Simulation summary

| crystal | space group | functional | result |
|---|---|---|---|
| trigonal Al3Zn9Mo2 | P-3m1, no. 164 | r2SCAN | resistivity–mean free path product along the worst axis 21.4 ×10⁻¹⁶ Ω m² |
| hexagonal InZrPd2 | P6_3/mmc, no. 194 | r2SCAN | resistivity–mean free path product along the worst axis 14.1 ×10⁻¹⁶ Ω m² |
| orthorhombic CrVHf | Imma, no. 74 | r2SCAN | resistivity–mean free path product along the worst axis 11.7 ×10⁻¹⁶ Ω m² |
| tetragonal GaCu4La2Si3 | P-4m2, no. 115 | r2SCAN | resistivity–mean free path product along the worst axis 24.1 ×10⁻¹⁶ Ω m² |
| monoclinic Cu2Sr6N | P2_1/c, no. 14 | r2SCAN | resistivity–mean free path product along the worst axis 42.1 ×10⁻¹⁶ Ω m² |
| monoclinic Ga6NiMg2 | C2/m, no. 12 | r2SCAN | resistivity–mean free path product along the worst axis 13.6 ×10⁻¹⁶ Ω m² |
| trigonal NbHfTe4 | P-3m1, no. 164 | r2SCAN+rVV10 | resistivity–mean free path product along the worst axis 482 ×10⁻¹⁶ Ω m²; current spin polarisation P -19 % |
| ZrNi2Si2 | I4/mmm | r2SCAN | resistivity–mean free path product along the worst axis 11.7 ×10⁻¹⁶ Ω m² |